Computed values

Task: estimate the r²SCAN result for Rh₄BiGd₃O₁₄ (#166).
Answer: mean Bader charge (Gd) 2.18 e, mean Bader charge (Bi) 2.09 e, mean Bader charge (Rh) 1.63 e and mean Bader charge (O) -1.08 e

Task: estimate the r²SCAN result for In₃RuSc₄ (#123).
Answer: mean Bader charge (Sc) 1.37 e, mean Bader charge (Ru) -1.93 e and mean Bader charge (In) -1.19 e

Task: estimate the r2SCAN+rVV10 result for C₇H₁₁NO₈Sr (#2).
Answer: mean Bader charge (Sr) 1.71 e, mean Bader charge (C) 0.65 e, mean Bader charge (O) -1.28 e, mean Bader charge (N) -1.33 e and mean Bader charge (H) 0.48 e

Task: estimate the r2SCAN+rVV10 result for Bi₄PtRh (#14).
Answer: mean Bader charge (Rh) -0.58 e, mean Bader charge (Pt) -0.84 e and mean Bader charge (Bi) 0.36 e

Q: What does r2SCAN+rVV10 give for C₁₀H₆N₈ (#14)?
A: The mean Bader charge (C) is 0.67 e, the mean Bader charge (H) is 0.13 e and the mean Bader charge (N) is -0.93 e.

Task: estimate the r²SCAN result for TiAcCsO₄ (#11).
Answer: mean Bader charge (Cs) 0.87 e, mean Bader charge (Ac) 2.28 e, mean Bader charge (Ti) 2.14 e and mean Bader charge (O) -1.32 e

Q: What does r2SCAN+rVV10 give for MnO₂F₄ (#2)?
A: The mean Bader charge (Mn) is 2.17 e, the mean Bader charge (O) is 0.12 e and the mean Bader charge (F) is -0.60 e.

Task: estimate the r²SCAN result for Mn₄Ta₅Ti (#123).
Answer: mean Bader charge (Ti) 0.95 e, mean Bader charge (Ta) 0.40 e and mean Bader charge (Mn) -0.74 e

Task: estimate the r2SCAN+rVV10 result for LiNa₃I₄ (#65).
Answer: mean Bader charge (Na) 0.86 e, mean Bader charge (Li) 0.92 e and mean Bader charge (I) -0.88 e

Task: estimate the r²SCAN result for BaLa3Ag4 (P4/mmm).
Answer: mean Bader charge (Ba) 1.09 e, mean Bader charge (La) 1.33 e and mean Bader charge (Ag) -1.27 e

Task: estimate the r2SCAN+rVV10 result for AcUHfS6 (P-31c).
Answer: mean Bader charge (Ac) 2.19 e, mean Bader charge (U) 2.20 e, mean Bader charge (Hf) 2.27 e and mean Bader charge (S) -1.11 e

Task: estimate the r2SCAN+rVV10 result for ScCuCs₂Br₆ (#225).
Answer: mean Bader charge (Cs) 0.85 e, mean Bader charge (Cu) 0.65 e, mean Bader charge (Sc) 1.90 e and mean Bader charge (Br) -0.71 e

Q: What does r²SCAN give for AlPtMg (#189)?
A: The mean Bader charge (Mg) is 1.62 e, the mean Bader charge (Pt) is -3.43 e and the mean Bader charge (Al) is 1.81 e.

Q: What does r2SCAN+rVV10 give for CaSr₃Te₄ (#65)?
A: The mean Bader charge (Sr) is 1.48 e, the mean Bader charge (Ca) is 1.50 e and the mean Bader charge (Te) is -1.48 e.

Q: What does r2SCAN+U give for V₂O₃F₃ (#1)?
A: The mean Bader charge (V) is 2.34 e, the mean Bader charge (O) is -0.86 e and the mean Bader charge (F) is -0.70 e.

Task: estimate the r²SCAN result for MgIn₂B₂O₆ (#2).
Answer: mean Bader charge (Mg) 1.79 e, mean Bader charge (In) 1.38 e, mean Bader charge (B) 2.40 e and mean Bader charge (O) -1.56 e